Calculated properties

Compound	Space group	Functional	Remark	Result
Be2ZnSSe2	Cmc21	DFT-r2SCAN	-	unit cell volume 429.2 Å³; number of formula units Z 4; volume per atom 17.88 Å³
tetragonal Zr2AuAg	I4/mmm	DFT-HSE06	-	unit cell volume (Z = 2) 156.5 Å³
monoclinic AuAlSe2O8	C2/m	DFT-r2SCAN	-	unit cell volume 356.5 Å³; number of atoms in the cell 24; volume per atom 14.85 Å³
hexagonal YAg3Si2	P6/mmm	PET-OMat-S (machine-learned potential)	-	unit cell volume 114.2 Å³; number of formula units Z 1
WCoP	Pnma	DFT-r2SCAN	-	unit cell volume 143.4 Å³; number of atoms in the cell 12
Ag3Sb	Pmmn	vdW-DF-cx	-	unit cell volume 153.3 Å³; number of formula units Z 2
GaI2	C2/m	HSE06+D3(BJ)	-	unit cell volume 466.2 Å³; number of atoms in the cell 12
monoclinic Sc2TiSiO7	Cm	SevenNet-0+D3(BJ) (machine-learned potential)	-	unit cell volume (Z = 2) 271.6 Å³; volume per atom 12.35 Å³
CaIrO3-type gallia	-	GFN1-xTB (tight binding)	-	unit cell volume (20 atoms) 205.7 Å³; volume per atom 10.28 Å³
orthorhombic GdReCo	Imma	DFT-r2SCAN	-	unit cell volume (Z = 4) 209.6 Å³
orthorhombic Ga2TaAsO8	Cmmm	PET-MAD-S 1.6+D3(BJ) (machine-learned potential)	-	unit cell volume 242.6 Å³; number of formula units Z 2
Hf2CrIr	P4/mmm	AM05	-	unit cell volume (Z = 1) 65.27 Å³
orthorhombic ThMn2BiN	Cmcm	r2SCAN+rVV10	-	unit cell volume (20 atoms) 408.4 Å³
trigonal W3Mo5N8	P3m1	PET-OMat-S (machine-learned potential)	-	unit cell volume 162.8 Å³; number of formula units Z 1
cubic Na2PtIn	F-43m	DFT-r2SCAN	-	unit cell volume (Z = 4) 313.3 Å³
hexagonal MoReS4	P-6m2	PBE+D3(BJ)	-	unit cell volume 102.0 Å³; number of formula units Z 1
monoclinic Ga5AsSb4	Cm	PET-MAD-S 1.6+D3(BJ) (machine-learned potential)	-	unit cell volume 542.7 Å³; number of atoms in the cell 20
hexagonal CsTiBr3	P63/mmc	PET-OMat-S (machine-learned potential)	-	unit cell volume (Z = 2) 334.1 Å³
cubic LiGa3	Pm-3m	DFT (LDA)	-	unit cell volume (4 atoms) 61.95 Å³
orthorhombic GaAlBAs3	Imm2	DFT-PBEsol	doubtful: it relaxed to a cell whose proportions differ from the given one's by over 8%	unit cell volume (12 atoms) 234.3 Å³
orthorhombic SnGe4Si	Imm2	DFT-PBEsol	-	unit cell volume 290.8 Å³; number of atoms in the cell 12
orthorhombic RuRh	Pmma	DFT-r2SCAN	-	unit cell volume 54.40 Å³; number of formula units Z 2
tetragonal calcium tungsten oxide	-	DFT-HSE06	-	unit cell volume (24 atoms) 315.8 Å³
PtAg8	I4/mmm	DFT-HSE06	-	unit cell volume (Z = 2) 311.5 Å³